ScRhGe (Pnma, No. 62), (010) slab, 6.2 Å thick layer by EV93 → work function φ 3.6 eV
MnCu4Sn (F-43m, No. 216), (111) slab, half a plane of Sn termination above 3 Cu by r2SCAN meta-GGA → work function φ 4.8 eV